r2SCAN predicts that Fe7Al [I4/mmm] has an elongation of the crystal's equilibrium form of 1, an ECS flatness of 1.04, a mean specific surface energy of the Wulff polyhedron of 2.423 J/m^2, an E_f of a 5 nm nanoparticle of 0.124 eV/atom and a sphericity of the Wulff shape of 0.97.